| Compound | Space group | System | Method | Remark | Result |
|---|---|---|---|---|---|
| hexagonal Hf2N2Se | No. 194 | point defect C_N, in the growth that favours it most | r2SCAN with HSE06 band edges | - | E_form (EF at midgap) 1.49 eV |
| trigonal CdMg4Se5 | No. 156 | positive charge carriers (holes) | r2SCAN + spin-orbit coupling | - | S at carrier concentration 1e+18 cm⁻³ and T = 600 K 502 μV/K; S at carrier concentration 1e+19 cm⁻³ and T = 600 K 309 μV/K; S at carrier concentration 1e+20 cm⁻³ and T = 600 K 156 μV/K; S at carrier concentration 1e+21 cm⁻³ and T = 600 K 53 μV/K |
| monoclinic Cl2HgO2SnSr | No. 8 | - | DFT (r2SCAN) | - | E_f -1.73 eV per atom |
| CdSbS2Br | C2/m | - | DFT (r2SCAN) | - | conduction-band effective mass along b 0.19 m_0; effective mass of electrons at an angle of 5° to the normal of the ab plane 1.0 m_0; me* (5° from [100]) 4.0 m_0 |
| KCe2Se3 | P63/mmc | - | r2SCAN+rVV10 | - | n(K 3p) per atom summed over filled states 6.0; K 3p-band center vs. EF (occupied states) -15.06 eV; n(Ce 5d) per atom summed over filled states 1.9; n(Ce 4f) per atom summed over filled states 1.2; Ce 4f-band center vs. EF (occupied states) -0.69 eV; n(Se 4p) per atom summed over filled states 4.7 |
| tetragonal Ag2Ga2Sr | No. 139 | - | DFT (r2SCAN) | - | gallium electric field gradient (Vzz) -3.87 ×10²¹ V/m²; gallium electric field gradient (EFG) asymmetry parameter 0.00; magnitude of e²qQ/h at the Ga site 16.0 MHz; maximum gallium nuclear quadrupole resonance (NQR) frequency 8.00 MHz |
| rhombohedral LaNbO6PbZn | No. 146 | - | hybrid DFT (HSE06) | - | calculated energy band gap 4.43 eV |
| In2GeSe | I-42d | Fe on In's site, in the growth that favours it most | r2SCAN+rVV10 with HSE06 band edges | further charges may be stable | formation energy (charge 0, Fermi level at VBM) 1.68 eV; formation energy (charge -1, Fermi level at VBM) 2.38 eV |